Simulation summary

According to r²SCAN, N4 Nb1 Ti4 [I4/m] has a cell volume V of 191.7 Å³ and a number of formula units Z of 2.
According to GGA-PBEsol, orthorhombic cesium lead bromide has a cell volume V (Z = 4) of 734.4 Å³.
At the r²SCAN level, C2 Ta1 Zr2 [C2/m] shows a cell volume V (20 atoms) of 292.2 Å³ and a volume per atom of 14.61 Å³.
At the r²SCAN level, Ag3 Ca2 In1 Sn4 [P-4m2] shows a cell volume V of 250.6 Å³ and a number of atoms in the cell of 10.